Computed values

| formula | symmetry | functional | remark | result |
|---|---|---|---|---|
| YRhGe | Pnma, No. 62 | r2SCAN | - | density of states at the Fermi level 0.40 per eV per atom |
| GaAlP2 | P-4m2 | B3LYP | - | magnetic moment 0.0 Bohr magnetons per atom |
| LaNiRuGa2 | I-4m2 | r2SCAN | - | bulk modulus K 104 GPa |
| VCo5Ni6 | Immm, No. 71 | r2SCAN | - | magnetic moment 1.0 Bohr magnetons per atom |
| Ba2Ca2BiAsO | I4mm | r2SCAN+rVV10 | - | dNN(Ca–O) 2.40 Å; dNN(Ba–O) 2.70 Å; dNN(Ca–As) 3.17 Å; dNN(Ca–Bi) 3.34 Å |
| MgHgSi2As4 | Ama2, No. 40 | LDA | doubtful: it includes the strain energy of another functional's geometry | formation enthalpy -0.1 eV atom⁻¹ |
| Ca2Mg5Au3 | Cmc2_1, No. 36 | r2SCAN | - | density of states at the Fermi level 0.45 per eV per atom |
| Si0.15625Ge0.84375/Ge, pseudomorphic on Ge(110) | - | HSE06 + spin-orbit coupling | - | electron barrier from Si0.15625Ge0.84375 into Ge 0.039 eV; hole barrier from Si0.15625Ge0.84375 into Ge -0.108 eV; calculated bandgap of Si0.15625Ge0.84375 0.785 eV; calculated bandgap of Ge 0.716 eV |
| Ca3Ir2Zn9 | Immm | r2SCAN | metallic, and in good metals electrons carry most of the heat | bulk/shear modulus ratio 2.17; speed of sound (longitudinal) 4.03 km s⁻¹; transverse sound velocity 2.15 km s⁻¹; Debye sound velocity vD 2.40 km s⁻¹; TD 274 K; minimal lattice thermal conductivity (k_min) 0.68 W m⁻¹ K⁻¹ |
| BaZn2GeAl | I4mm, No. 107 | SevenNet-0 (machine-learned potential) | doubtful: it relaxed to a cell whose proportions differ from the given one's by over 8% | volume 23 Å³/atom |
| Ti2Nb3Ni5 | P4/mmm, No. 123 | PET-OMat-S (machine-learned potential) | - | elastic stiffness coefficient c44 67.28 GPa; ν (Hill average) 0.391; longitudinal wave speed cL in a polycrystal 5.339 km s⁻¹; polycrystalline transverse sound velocity 2.257 km s⁻¹; ΘD (elastic) 314.4 K |
| UPd5Al2 | I4/mmm, No. 139 | r2SCAN | - | uranium site moment 2.31 Bohr magnetons |
| KCuCoSe3 | P2_1/m, No. 11 | r2SCAN | - | magnitude of e²qQ/h at the Cu site 17.8 MHz; maximum copper nuclear quadrupole resonance (NQR) frequency 9.85 MHz; Vzz(Co) 1.28 ×10²¹ V/m²; Co-site field-gradient asymmetry parameter 0.12; magnitude of e²qQ/h at the Co site 13.0 MHz; maximum cobalt nuclear quadrupole resonance (NQR) frequency 2.79 MHz |
| C10H9BrO2 | P-1 | r2SCAN+rVV10 | - | Br 4p orbital occupancy per atom 5.0; centre of gravity of the occupied Br 4p states with respect to the top of the valence band -2.64 eV |
| Nb2MnCo9 | P4/mmm, No. 123 | r2SCAN | - | absorptive part ε2 of the interband dielectric function averaged from 800 to 2500 nm 50 |
| LiSi2N3 | Cmc2_1, No. 36 | r2SCAN | - | shear modulus μ 132 GPa; modulus of elasticity in tension 314 GPa; Poisson coefficient 0.19; theoretical density 3.00 g/cm³; B 169 GPa; universal elastic anisotropy index 0.09 |